barium cobalt niobate (P-3m1)
functional: r2SCAN+U
cell volume: 206.1 Å³
number of formula units Z: 1

ZrRu6Si4 (P-6m2)
functional: BEEF-vdW
cell volume (Z = 1): 158.8 Å³
volume per atom: 14.43 Å³

Zr2Ru5SiB2 (P4/mbm)
functional: r2SCAN
cell volume (20 atoms): 261.0 Å³

La2NiRuO6 (P21/c)
functional: PBE+U
cell volume (20 atoms): 251.4 Å³

Mo2Se3Te (P3m1)
functional: r2SCAN+D3(BJ)
cell volume: 129.7 Å³
number of formula units Z: 1

MgAg5P (P4/mmm)
functional: SevenNet-l3i5 (machine-learned potential)
cell volume (Z = 1): 130.1 Å³

tantalum disulfide (R-3m)
functional: r2SCAN+D3(BJ)
cell volume (hexagonal axes): 177.5 Å³
number of atoms in the cell: 9

Fe4Rh2GaSi (P-4m2)
functional: r2SCAN
cell volume (Z = 1): 98.96 Å³
volume per atom: 12.37 Å³

ScGaO3 (P63/mmc)
functional: PBEsol
cell volume (Z = 2): 109.3 Å³

Ir4Pd5 (I4/mmm)
functional: r2SCAN+rVV10
cell volume (Z = 2): 258.0 Å³

La4GeAsSe2 (P2/m)
functional: r2SCAN+rVV10
cell volume: 234.2 Å³
number of atoms in the cell: 8

Pd4CuH2 (Immm)
functional: r2SCAN
cell volume: 154.4 Å³
number of formula units Z: 2

HfPtSi2 (Pmn21)
functional: PET-OMat-S (machine-learned potential)
cell volume (Z = 2): 125.3 Å³

Te3MoO12 (Pmm2)
functional: CHGNet 0.3.0 (machine-learned potential)
cell volume: 227.7 Å³
number of formula units Z: 1

Sr6Si2NH (R3)
functional: r2SCAN
cell volume (hexagonal axes): 926.4 Å³
number of atoms in the cell: 30

ScInO3 (R3c)
functional: LDA
cell volume (hexagonal axes, Z = 6): 357.5 Å³

A15 Mo3Ge
functional: LDA
cell volume (Z = 2): 115.7 Å³
volume per atom: 14.46 Å³

magnesium metavanadate (C2/m)
functional: r2SCANh
cell volume: 230.0 Å³
number of atoms in the cell: 18

M-type hexaferrite BaFe12O19
functional: revPBE
cell volume (64 atoms): 716.2 Å³

CaZn2N2 (P-3m1)
functional: MS2
cell volume: 60.90 Å³
number of formula units Z: 1

Ta4TiV3Fe4 (P2/m)
functional: r2SCAN
cell volume (12 atoms): 166.4 Å³

CsAcSeTe (R3m)
functional: PET-OMat-S (machine-learned potential)
cell volume (hexagonal axes, Z = 3): 516.2 Å³
volume per atom: 43.02 Å³

ZrFeH2 (Cmmm)
functional: PBEsol
cell volume (16 atoms): 137.1 Å³
volume per atom: 8.568 Å³

lithium niobate (Pna21)
functional: MACE-MPA-0+D3(BJ) (machine-learned potential)
cell volume: 215.4 Å³
number of formula units Z: 4
volume per atom: 10.77 Å³